{"compound": "Ca-Ag-Al compound CaAg4Al", "space_group": "Cmmm, No. 65", "method": "DFT-r2SCAN", "300 K resistivity of 8-nm-wide square nanowires from r2SCAN, corrected for spin-orbit interaction where applicable [μΩ-cm]": 16.3, "electron mean free time in the Drude model at 300 K [fs]": 11.2, "ρph(77 K) from Ziman's formula (r2SCAN, with any SOC correction) [μΩ-cm]": 1.87, "plasma energy ħω_p (r2SCAN) [eV]": 6.67, "relative increase in electron-phonon resistivity with temperature at 300 K in r²SCAN (spin-orbit correction included, if any) [% per K]": 0.352, "resistivity anisotropy ρ_max/ρ_min (r2SCAN, with any spin-orbit correction)": 2.04}